Y2Nb2C3 (C2/m, #12) was studied in DFT (r2SCAN), where its 400–700 nm absorption cross section per volume of a sphere in water in the small-particle limit equals 17 μm²/μm³ and its 700–1350 nm absorption cross section per volume of a sphere in water in the small-particle limit equals 6.4 μm²/μm³.

Y5ScPd6 (Immm, #71) was studied in DFT (r2SCAN), where its 400–700 nm absorption cross section per volume of a sphere in water in the small-particle limit equals 33 μm²/μm³ and its 700–1350 nm absorption cross section per volume of a sphere in water in the small-particle limit equals 7.8 μm²/μm³.

Within DFT (r2SCAN), Sr2Zn4SnSi3 (P-4m2, #115) is found to have a 400–700 nm absorption cross section per volume of a sphere in water in the small-particle limit of 9.7 μm²/μm³ and a 700–1350 nm absorption cross section per volume of a sphere in water in the small-particle limit of 7.0 μm²/μm³.

Within DFT (r2SCAN), YPtGa5 (P4/mmm, #123) is found to have a 400–700 nm absorption cross section per volume of a sphere in water in the small-particle limit of 13 μm²/μm³ and a 700–1350 nm absorption cross section per volume of a sphere in water in the small-particle limit of 5.3 μm²/μm³.

Ca2AgZn3Ge4 (P-4m2, #115) was studied in DFT (r2SCAN), where its 400–700 nm absorption cross section per volume of a sphere in water in the small-particle limit equals 14 μm²/μm³ and its 700–1350 nm absorption cross section per volume of a sphere in water in the small-particle limit equals 5.0 μm²/μm³.

SrNi3In2 (P6/mmm, #191) was studied in DFT (r2SCAN), where its 400–700 nm absorption cross section per volume of a sphere in water in the small-particle limit equals 22 μm²/μm³ and its 700–1350 nm absorption cross section per volume of a sphere in water in the small-particle limit equals 5.8 μm²/μm³.

Sr3RhZn (Pmmn) was studied in DFT (r2SCAN), where its 400–700 nm absorption cross section per volume of a sphere in water in the small-particle limit equals 26 μm²/μm³ and its 700–1350 nm absorption cross section per volume of a sphere in water in the small-particle limit equals 9.2 μm²/μm³.

ScMgRu4Ga2 (P4/mmm, #123) was studied in DFT (r2SCAN), where its 400–700 nm absorption cross section per volume of a sphere in water in the small-particle limit equals 20 μm²/μm³ and its 700–1350 nm absorption cross section per volume of a sphere in water in the small-particle limit equals 5.8 μm²/μm³.

Within DFT (r2SCAN), V6AuGe (Pm-3) is found to have a 400–700 nm absorption cross section per volume of a sphere in water in the small-particle limit of 11 μm²/μm³ and a 700–1350 nm absorption cross section per volume of a sphere in water in the small-particle limit of 3.4 μm²/μm³.

Within DFT (r2SCAN), Hf3Ru3GeAs2 (P-62m, #189) is found to have a 400–700 nm absorption cross section per volume of a sphere in water in the small-particle limit of 10 μm²/μm³ and a 700–1350 nm absorption cross section per volume of a sphere in water in the small-particle limit of 4.1 μm²/μm³.

Within r2SCAN+rVV10, Zr2TaTe6 (C2/m) is found to have a 400–700 nm absorption cross section per volume of a sphere in water in the small-particle limit of 18 μm²/μm³ and a 700–1350 nm absorption cross section per volume of a sphere in water in the small-particle limit of 7.1 μm²/μm³.

Within DFT (r2SCAN), Ti2RuIr (Fm-3m, #225) is found to have a 400–700 nm absorption cross section per volume of a sphere in water in the small-particle limit of 7.3 μm²/μm³ and a 700–1350 nm absorption cross section per volume of a sphere in water in the small-particle limit of 5.1 μm²/μm³.

RuAu2Zn5 (I4/mmm, #139) was studied in DFT (r2SCAN), where its 400–700 nm absorption cross section per volume of a sphere in water in the small-particle limit equals 14 μm²/μm³ and its 700–1350 nm absorption cross section per volume of a sphere in water in the small-particle limit equals 6.2 μm²/μm³.

Within DFT (r2SCAN), Sc2TiRu2 (Cmmm, #65) is found to have a 400–700 nm absorption cross section per volume of a sphere in water in the small-particle limit of 9.8 μm²/μm³ and a 700–1350 nm absorption cross section per volume of a sphere in water in the small-particle limit of 4.8 μm²/μm³.

Ba2Ca6Ir (Fm-3m) was studied in DFT (r2SCAN), where its 400–700 nm absorption cross section per volume of a sphere in water in the small-particle limit equals 43 μm²/μm³ and its 700–1350 nm absorption cross section per volume of a sphere in water in the small-particle limit equals 11 μm²/μm³.

SrMg3Ga2 (C2/m, #12) was studied in DFT (r2SCAN), where its 400–700 nm absorption cross section per volume of a sphere in water in the small-particle limit equals 14 μm²/μm³ and its 700–1350 nm absorption cross section per volume of a sphere in water in the small-particle limit equals 5.2 μm²/μm³.

Within DFT (r2SCAN), Cu7Al3 (C2/m, #12) is found to have a 400–700 nm absorption cross section per volume of a sphere in water in the small-particle limit of 20 μm²/μm³ and a 700–1350 nm absorption cross section per volume of a sphere in water in the small-particle limit of 2.5 μm²/μm³.

Ca2Au2Sb (Immm, #71) was studied in r2SCAN+rVV10, where its 400–700 nm absorption cross section per volume of a sphere in water in the small-particle limit equals 17 μm²/μm³ and its 700–1350 nm absorption cross section per volume of a sphere in water in the small-particle limit equals 6.4 μm²/μm³.

AuGaAl (F-43m, #216) was studied in DFT (r2SCAN), where its 400–700 nm absorption cross section per volume of a sphere in water in the small-particle limit equals 18 μm²/μm³ and its 700–1350 nm absorption cross section per volume of a sphere in water in the small-particle limit equals 3.8 μm²/μm³.

Within DFT (r2SCAN), FeAl3 (Cmcm, #63) is found to have a 400–700 nm absorption cross section per volume of a sphere in water in the small-particle limit of 8.6 μm²/μm³ and a 700–1350 nm absorption cross section per volume of a sphere in water in the small-particle limit of 5.6 μm²/μm³.

Ir2B3 (C2/m, #12) was studied in DFT (r2SCAN), where its 400–700 nm absorption cross section per volume of a sphere in water in the small-particle limit equals 12 μm²/μm³ and its 700–1350 nm absorption cross section per volume of a sphere in water in the small-particle limit equals 5.8 μm²/μm³.

Within DFT (r2SCAN), CuS2 (R-3m) is found to have a 400–700 nm absorption cross section per volume of a sphere in water in the small-particle limit of 31 μm²/μm³ and a 700–1350 nm absorption cross section per volume of a sphere in water in the small-particle limit of 13 μm²/μm³.

CaIn2N2 (R-3m) was studied in DFT (r2SCAN), where its 400–700 nm absorption cross section per volume of a sphere in water in the small-particle limit equals 12 μm²/μm³ and its 700–1350 nm absorption cross section per volume of a sphere in water in the small-particle limit equals 2.8 μm²/μm³.

Y2Ni5Zn5 (Pmmm, #47) was studied in DFT (r2SCAN), where its 400–700 nm absorption cross section per volume of a sphere in water in the small-particle limit equals 21 μm²/μm³ and its 700–1350 nm absorption cross section per volume of a sphere in water in the small-particle limit equals 5.4 μm²/μm³.